Calculated properties

compound	space group	functional	remark	result
NiPtGeSi	Pm	DFT (PBE)	-	unit cell volume 117.4 Å³; number of formula units Z 2
Cs3KRb2Au3Cl3	Cm	PET-MAD-S 1.6 (machine-learned potential)	-	unit cell volume (Z = 2) 974.0 Å³
TlBiS2	R-3m	optB86b-vdW	-	unit cell volume (hexagonal axes, 12 atoms) 323.2 Å³
Fe2CoAu	P4/mmm	SevenNet-l3i5 (machine-learned potential)	doubtful: it relaxed to a cell whose proportions differ from the given one's by over 8%	unit cell volume 54.02 Å³; number of formula units Z 1
RhCd6O8	Fm-3m	DFT (r2SCAN)	-	unit cell volume (60 atoms) 807.0 Å³
WTiHfN3	I4mm	DFT (r2SCAN)	-	unit cell volume 126.9 Å³; number of formula units Z 2
Al3In2Sc3N8	Cm	DFT (PBE)	-	unit cell volume 347.9 Å³; number of formula units Z 2; volume per atom 10.87 Å³
LiMoO2(PO4)	P1	DFT (r2SCAN)	-	unit cell volume (9 atoms) 99.63 Å³; volume per atom 11.07 Å³
C12H16Cl4N2O6Pt	P-1	r²SCAN+D3(BJ)	-	unit cell volume (41 atoms) 447.8 Å³
sodium dihydrogen phosphate	Fdd2	hybrid DFT (HSE06)	-	unit cell volume (64 atoms) 659.2 Å³; volume per atom 10.30 Å³
SrAgAs	P4/nmm	SevenNet-l3i5+D3(BJ) (machine-learned potential)	-	unit cell volume (6 atoms) 143.1 Å³; volume per atom 23.85 Å³
RuSrP	P4/nmm	MACE-MPA-0 (machine-learned potential)	-	unit cell volume (Z = 2) 146.3 Å³
InLa4Ge2	I-42d	DFT (r2SCAN)	-	unit cell volume (28 atoms) 863.0 Å³
Mg2NaCsAs2	P4mm	r²SCAN+rVV10	-	unit cell volume 171.3 Å³; number of formula units Z 1
Zn2PBr	I-42d	optPBE-vdW	-	unit cell volume 394.9 Å³; number of formula units Z 4
FeSc	Pm-3m	DFT (r2SCAN)	doubtful	unit cell volume (2 atoms) 34.01 Å³; volume per atom 17.00 Å³
W11CrAl8O48	P2	DFT (r2SCAN)	-	unit cell volume 1038 Å³; number of atoms in the cell 68
lanthanum tantalate	C2/c	DFT (PBEsol)	-	unit cell volume (Z = 4) 324.7 Å³; volume per atom 13.53 Å³
FeAsSe	P21/c	r²SCAN+rVV10	-	unit cell volume (12 atoms) 186.3 Å³
Sr2SbAsH2	Pm	DFT (r2SCAN)	-	unit cell volume 147.1 Å³; number of atoms in the cell 6
L12 AgCu3	Pm-3m	DFT (r2SCAN)	-	unit cell volume 51.91 Å³; number of formula units Z 1
AlGa4In2Sb7	Imm2	PET-OMat-S+D3(BJ) (machine-learned potential)	-	unit cell volume (28 atoms) 855.4 Å³
AlPd2NaO6	P-31m	r²SCAN+rVV10	-	unit cell volume 128.7 Å³; number of formula units Z 1
TaNb2W5	Fmmm	PET-MAD-S 1.6 (machine-learned potential)	-	unit cell volume 534.2 Å³; number of atoms in the cell 32
ZnCu2Au	I-4m2	hybrid DFT (HSE06)	-	unit cell volume (8 atoms) 111.6 Å³
Ba8GaFe3Se4	Cm	SevenNet-l3i5 (machine-learned potential)	doubtful: it relaxed to a cell whose proportions differ from the given one's by over 8%	unit cell volume 1292 Å³; number of atoms in the cell 32
Fe5HfS6	P-31m	optPBE-vdW	not the ground state	unit cell volume 170.8 Å³; number of atoms in the cell 12
hcp aluminum	P63/mmc	PET-OMAD-S (machine-learned potential)	-	unit cell volume 32.57 Å³; number of atoms in the cell 2; volume per atom 16.29 Å³
Ga4NbTa3	Cm	r²SCAN+SOC	-	unit cell volume 259.9 Å³; number of atoms in the cell 16; volume per atom 16.24 Å³
BeZnSn2As4	I-4	DFT (r2SCAN)	-	unit cell volume 379.8 Å³; number of formula units Z 2
BeZnO2	Pna21	r²SCAN+rVV10	-	unit cell volume 142.9 Å³; number of atoms in the cell 16
Sn3CO8	C2	SevenNet-0+D3(BJ) (machine-learned potential)	-	unit cell volume (24 atoms) 304.0 Å³; volume per atom 12.67 Å³